Calculations on orthorhombic RbNiUSe3 (space group No. 63) with r2SCAN+rVV10 yield a net magnetization of 0.17 Bohr magnetons per atom. Calculations on tetragonal Na2NpF8 (space group No. 139) with DFT (r2SCAN) yield a net magnetization of 0.09 Bohr magnetons per atom. With DFT (LDA), we obtain for rhombohedral Mg2B2O (space group No. 166) a net magnetization of 0.00 Bohr magnetons per atom. Calculations on monoclinic Cu3ZnO4 (space group No. 6) with DFT (r2SCAN) yield a net magnetization of 0.00 Bohr magnetons per atom. Calculations on tetragonal SrZrSb (space group No. 129) with r2SCAN+rVV10 yield a net magnetization of 0.00 Bohr magnetons per atom. Calculations on monoclinic Ca2Nb2O7 (space group No. 14) with DFT (r2SCAN) yield a net magnetization of 0.00 Bohr magnetons per atom. With DFT (LDA), we obtain for monoclinic V2Pt2S6TeSe (space group No. 8) a net magnetization of 0.15 Bohr magnetons per atom. With r2SCAN+rVV10, we obtain for CuMnIn4Se8 (space group R3m) a net magnetization of 0.29 Bohr magnetons per atom.